Computed values

Within PBEsol, spinel CuCo2S4 is found to have a unit-cell volume (Z = 8) of 811.6 Å³.

Within PBE+D3(BJ), ordered Cd0.5Zn0.5S (R3m) is found to have a conventional cell volume (hexagonal axes) of 270.6 Å³ and a number of atoms in the cell of 12.

GaAlSb2 (Cm) was studied in PET-MAD-S 1.6 (machine-learned potential), where its unit cell volume equals 192.9 Å³ and its number of formula units Z equals 2.

Within HSE06+D3, C5H8S3 (C2/c) is found to have a conventional cell volume (Z = 4) of 777.6 Å³.

Within PBEsol, LuBiAl2O6 (R3) is found to have a cell volume (hexagonal axes) of 320.5 Å³, a number of atoms in the cell of 30 and a volume per atom of 10.68 Å³.

Within MACE-MPA-0 (machine-learned potential), IrPt2 (Immm) is found to have a conventional cell volume of 90.74 Å³ and a number of formula units Z of 2.

Within WC, RuPt (Pm-3m) is found to have a cell volume of 29.37 Å³ and a number of formula units Z of 1.

C15 HfV2 was studied in r2SCAN+D3, where its cell volume V (Z = 8) equals 391.4 Å³.

Within r2SCAN+rVV10, rock-salt InN (Fm-3m) is found to have a unit cell volume of 100.6 Å³, a number of formula units Z of 4 and a volume per atom of 12.58 Å³.

Within PBEsol, Mg2BeSTe2 (Imm2) is found to have a unit-cell volume (Z = 2) of 308.5 Å³ and a volume per atom of 25.71 Å³.

Within r2SCAN+rVV10, BaHg3Se4 (I222) is found to have a volume of the unit cell (16 atoms) of 468.8 Å³.

ordered Hf0.5Ti0.5N (P-6m2) was studied in PBEsol, where its volume of the unit cell equals 41.76 Å³ and its number of atoms in the cell equals 4.